Compound, Symmetry, Case, Method, Remark, Total spin moment ms of the cell [μB], Largest local magnetic moment (spin contribution) [μB]
gahnite (zinc aluminate), -, "point defect Zr_Zn, 1 in every 8 substituted", AM05, "doubtful: the moment doesn't fit the electron count, so bands are partly filled on this k-mesh", 1.48, 1.032
CdI2-type nickel(IV) oxide, -, "point defect Co_Ni, 1 in every 18 substituted", DFT (PBEsol), -, 1, 0.702
Rb3NaRu2O8, P-3m1, "F substituting for O (2-fold site), 1 in 24", hybrid DFT (HSE06), -, 11, 0.938
KTlPb2Br6, "R3, #146", "point defect Sb_Pb (site 1 of 2), 1 in every 6 substituted", TASK, -, 1, 0.382
Ga3AlSe4, P3m1, "As substituting for Se (site 5 of 8), 1 in 24", DFT (LDA), doubtful, 0.000, 0.000
GaAl5As2Sb4, "P3m1, #156", "point defect Zn_Ga, 1 in every 4 substituted", DFT (r2SCAN), "doubtful: the moment doesn't fit the electron count, so bands are partly filled on this k-mesh", 0.556, 0.051
Hf3TiO8, "Pm, #6", "point defect La_Hf (site 3 of 3), 1 in every 12 substituted", DFT (PBEsol), -, 0.982, 0.171
copper(II) titanate, "P-1, #2", "point defect N_O (site 3 of 3), 1 in every 18 substituted", r2SCAN+D3(BJ), -, 1, 0.660